formula & space group & system & method & remark & result & experiment \\
\hline
MnSr2NaH6 & Fm-3m, #225 & - & HSE06 hybrid DFT & - & calculated least direct gap 3.09 eV; calculated band gap with spin-orbit coupling 3.06 eV & - \\
FePdSi & P4/nmm & - & r2SCAN meta-GGA & - & colour CIELAB (L*) 74; colour CIELAB (a*) 6; colour CIELAB (b*) 0.00; colour CIELAB (C*) 6 & - \\
CaAuAl$_{4}$ & Cmcm & - & r2SCAN meta-GGA & - & interband ε2 (3 eV) 17; interband ε2 (5 eV) 4.5 & - \\
Co15Ni2Pd & P-31m & double counting: fixed, bands: r2scan, kelvin: 600 & r2SCAN+DMFT at 600 K with a fixed double counting & - & magnetic ions' share of the states at the poorer edge of the gap by DMFT, taken as 0 if there is no gap or a wide band sets it 0.00 % & - \\
NaScP$_{2}$S$_{6}$ & Fdd2 & hafnium at the scandium position (Hf$_{\mathrm{Sc}}$), 1/4 substitution & r2SCAN meta-GGA & - & substitution energy 1.93 eV & - \\
KCoVCl$_{6}$ & C2 & - & HSE06 hybrid DFT & - & calculated least direct gap 3.02 eV & - \\
Sr$_{2}$AuSi$_{3}$ & Fddd & - & r2SCAN meta-GGA & - & shear modulus 52 GPa; Young's modulus 126 GPa & - \\
KNdP4O12 & C2/c & - & r2SCAN shifted to the HSE06 gap & - & refractive index at long wavelengths 1.60; electronic permittivity 2.56; refractive index at 589 nm 1.61; birefringence at long wavelengths 0.028; birefringence at 589 nm 0.029; Abbe number 78 & KNdP4O12 (monoclinic, P21): refractive index = 1.6 \\
C$_{12}$H$_{12}$BN$_{8}$O$_{4}$PbRe & P$\bar{1}$ & - & r2SCAN+rVV10 & - & bulk over shear modulus 2.10; longitudinal sound speed 3.00 km/s; transverse sound speed 1.62 km/s; mean sound speed 1.81 km/s; Debye temperature 243 K; minimum lattice thermal conductivity 0.71 W/(m K) & - \\
Ba$_{5}$Mg$_{2}$ & Ibam & (010) face, outermost layer Ba, subsurface Mg & r2SCAN meta-GGA & - & work function 2.18 eV & - \\
epsilon-oxovanadium(V) phosphate & Cc & - & r2SCAN meta-GGA & - & vibrational free energy (50 K) 94 meV/atom; vibrational free energy (100 K) 93 meV/atom; vibrational free energy (200 K) 86 meV/atom; vibrational free energy (298 K) 73 meV/atom; vibrational free energy (600 K) 4 meV/atom; vibrational free energy (1000 K) -139 meV/atom & - \\
CrBe$_{2}$ & P6$_{3}$/mmc & - & r2SCAN meta-GGA & - & electrons per atom (filled shells, Cr 3d) 4.9; band centre from the valence band top (filled shells, Cr 3d) -2.04 eV & - \\
Ca$_{2}$Ag$_{12}$Al$_{5}$ & R$\bar{3}$m & - & r2SCAN meta-GGA & - & nearest neighbours (Ag–Al) 2.66 Å; nearest neighbours (Al–Al) 2.66 Å; nearest neighbours (Ca–Ag) 3.30 Å & - \\
Rh$_{3}$Ga$_{5}$ & P$\bar{1}$ & - & r2SCAN meta-GGA & - & elastic constant (C24) 22.1 GPa; elastic constant (C25) 5.5 GPa; elastic constant (C26) -3.0 GPa; elastic constant (C34) 2.1 GPa; elastic constant (C35) 0.1 GPa; elastic constant (C36) 2.3 GPa & - \\
La$_{3}$AgMn$_{4}$O$_{12}$ & P2 & - & r2SCAN+U & - & resistivity times mean free path along worst axis 33.5 ×10⁻¹⁶ Ω m²; spin polarisation of current 100 % & - \\
Ga substituting for Ge or Si at the Ti$_{5}$Si$_{3}$(0001)/Si$_{0.5}$Ge$_{0.5}$(111) interface & - & areal density 1.88 × 10¹⁴ cm⁻² & HSE06 hybrid DFT & another sort of site lies lower; an idealized interface; the same calculation in r2SCAN failed its lab check & electron barrier 0.70 eV; hole barrier 0.22 eV & - \\
WRh & Pmma & - & PET-OMAD-S (machine-learned potential) & - & lowest optical phonon at the zone centre (negative if imaginary) 43.04 cm⁻¹ & - \\
VFeSb & F$\bar{4}$3m & uniaxial strain ε = +0.5% along [001] & PET-OMat-S (machine-learned potential) & - & mean lattice thermal conductivity at 300 K 18.45 W/(m K); lattice thermal conductivity across the c axis at 300 K 18.64 W/(m K); lattice thermal conductivity along the c axis at 300 K 18.08 W/(m K); mean lattice thermal conductivity at 300 K with a single isotope of each element 18.58 W/(m K) & unstrained VFeSb (half-Heusler, F-43m): thermal conductivity = 13 W/(m K) (298 K) \\
CaRhAgH$_{6}$ & F$\bar{4}$3m & - & r2SCAN meta-GGA & - & volume 9.6 Å³ per atom & - \\
Y6N3SeS2 & C2/m & - & r2SCAN meta-GGA & - & mean Bader basin volume (Y) 14.4 Å³; mean Bader basin volume (N) 17.4 Å³; mean Bader basin volume (Se) 27.7 Å³; mean Bader basin volume (S) 25.6 Å³ & - \\
Ca$_{2}$PtAu$_{3}$Sn$_{4}$ & P$\bar{4}$m2 & Sn-119 Mossbauer data & r2SCAN meta-GGA & - & mean isomer shift against CaSnO3 or SnO2 1.92 mm/s & - \\
Sr2Ru7O18 & P-1 & - & HSE06 hybrid DFT & - & calculated band gap 1.09 eV & - \\
ordered In$_{0.2}$Ga$_{0.8}$Sb & R3m & paired Ga-on-In and In-on-Ga antisites, charge: 0 & r2SCAN+rVV10 & - & energy to exchange two nearby atoms -0.18 eV & - \\
Fe$_{2}$RhI$_{8}$ & Cm & - & r2SCAN+U+rVV10 & - & energy above hull 102 meV/atom; density 5.11 g/cm³; formation energy with spin-orbit coupling -0.252 eV/atom & - \\